Simulation summary

LaNi2Ga2 in I4/mmm, #139 by PBEsol+DMFT → coefficient of the T-linear term in the electronic heat capacity 13.215 mJ/(mol K²)
ZrHf4Co in P4/mmm, -2.4% uniaxial strain along [001] by PBEsol+DMFT → coefficient of the T-linear term in the electronic heat capacity 15.816 mJ/(mol K²)
Mo3VS2Se6 in Pm, #6 by PBEsol+DMFT → coefficient of the T-linear term in the electronic heat capacity 10.15 mJ/(mol K²)
CoMn in P3m1 by PBEsol+DMFT → coefficient of the T-linear term in the electronic heat capacity 13.560 mJ/(mol K²)
Ta3MoSiP3 in Amm2, #38 by PBEsol+DMFT → coefficient of the T-linear term in the electronic heat capacity 4.760 mJ/(mol K²)
PtCo4Pd in P3m1, #156 by PBEsol+DMFT → coefficient of the T-linear term in the electronic heat capacity 114.84 mJ/(mol K²)
Al5PtNi2 in I4/mmm by PBEsol+DMFT → coefficient of the T-linear term in the electronic heat capacity 4.920 mJ/(mol K²)
NiPt, thin film exposing the (001) face, thickness ≈ 8 Å, Ru substituted for the outermost Ni by PBEsol+DMFT → coefficient of the T-linear term in the electronic heat capacity 12.924 mJ/(mol K²)
Ti2Co6B(111) surface in Fm-3m, #225, thickness t = 4.2 Å by PBEsol+DMFT → coefficient of the T-linear term in the electronic heat capacity 125.46 mJ/(mol K²)
Ni5Pd in R32, #155 by PBEsol+DMFT → coefficient of the T-linear term in the electronic heat capacity 180.60 mJ/(mol K²)
CoCu2Al4 in R-3m, #166 by PBEsol+DMFT → coefficient of the T-linear term in the electronic heat capacity 12.642 mJ/(mol K²)
ZrMnGaC in P-6m2, #187 by PBEsol+DMFT → coefficient of the T-linear term in the electronic heat capacity 17.908 mJ/(mol K²)
PtPd3As in C2/m by PBEsol+DMFT → coefficient of the T-linear term in the electronic heat capacity 4.960 mJ/(mol K²)
L12 TaRh3 in Pm-3m by PBEsol+DMFT → coefficient of the T-linear term in the electronic heat capacity 5.280 mJ/(mol K²)
Pd3CuZn in Cmcm, (110) surface, 7.9 Å film by PBEsol+DMFT (remark: doubtful: differences from other cells or methods may come from unequal k-meshes, smearings or other settings) → coefficient of the T-linear term in the electronic heat capacity 4.830 mJ/(mol K²)
La2NiN2 in Fmmm, #69 by PBEsol+DMFT → coefficient of the T-linear term in the electronic heat capacity 1.220 mJ/(mol K²)
CrTiCoSi in F-43m, #216 by PBEsol+DMFT → coefficient of the T-linear term in the electronic heat capacity 36.300 mJ/(mol K²)
Au4Pd3 in I4/mmm, #139, lattice parameters set to Au4Cu3 values by PBEsol+DMFT → coefficient of the T-linear term in the electronic heat capacity 6.405 mJ/(mol K²)
Zr4NiSi in I422, #97 by PBEsol+DMFT → coefficient of the T-linear term in the electronic heat capacity 16.464 mJ/(mol K²)
HfZrVTe6 in R3, #146 by PBEsol+DMFT → coefficient of the T-linear term in the electronic heat capacity 63.090 mJ/(mol K²)
Zr4Ni8AlGaSb2 in C2/m, #12 by PBEsol+DMFT → coefficient of the T-linear term in the electronic heat capacity 27.92 mJ/(mol K²)
CrMoAs2(010) surface in Pmc2_1, #26, thickness t = 12.5 Å by PBEsol+DMFT → coefficient of the T-linear term in the electronic heat capacity 13.664 mJ/(mol K²)
WMoSTe3 in P3m1, #156 by PBEsol+DMFT → coefficient of the T-linear term in the electronic heat capacity 0.666 mJ/(mol K²)
hexagonal Cr2N by PBEsol+DMFT → coefficient of the T-linear term in the electronic heat capacity 12.462 mJ/(mol K²)